Calculated properties

Sn4Pd5Ag6Cu (#42); GGA-PBEsol; conventional cell volume (64 atoms) 1064 Å³
CdAg2SiSe2Te2 (#42); PET-MAD-S 1.6 (machine-learned potential); conventional cell volume (Z = 4) 914.9 Å³; volume per atom 28.59 Å³
Au2AsPO8 (C2); GGA-PBEsol; conventional cell volume (Z = 2) 361.0 Å³; volume per atom 15.04 Å³
InSc2YN4 (#160); PET-MAD-S 1.6 (machine-learned potential); conventional cell volume (hexagonal axes) 297.9 Å³; number of formula units Z 3
ZnNi2AuN (P4/mmm); AM05; conventional cell volume (Z = 1) 56.66 Å³; volume per atom 11.33 Å³
SnAl2Co2Si (#74); r²SCAN; conventional cell volume 358.8 Å³; number of formula units Z 4
niobium (#225); GFN1-xTB (tight binding); conventional cell volume (4 atoms) 76.72 Å³
Ce2SiCl2 (#166); r2SCAN+rVV10; conventional cell volume (hexagonal axes, Z = 3) 442.0 Å³; volume per atom 29.47 Å³
Co2NbZrAs2 (#11); r²SCAN; conventional cell volume 173.6 Å³; number of formula units Z 2
CsCl-type ZnLu; r²SCAN; conventional cell volume 41.42 Å³; number of atoms in the cell 2; volume per atom 20.71 Å³
MnTi3 (#71); PET-OMat-S (machine-learned potential); conventional cell volume (Z = 2) 121.9 Å³; volume per atom 15.23 Å³
PtHfSi (#62); LDA; conventional cell volume (Z = 4) 185.7 Å³
nickel orthovanadate (#64); r2SCAN+U; conventional cell volume (Z = 4) 555.9 Å³; volume per atom 10.69 Å³
Cu3Pt (#65); GGA-PBEsol; conventional cell volume 99.44 Å³; number of atoms in the cell 8
Nb2UO8 (#35); r²SCAN; conventional cell volume 341.7 Å³; number of atoms in the cell 22
orthorhombic germanium monosulfide (#62); rev-vdW-DF2; conventional cell volume 167.3 Å³; number of formula units Z 4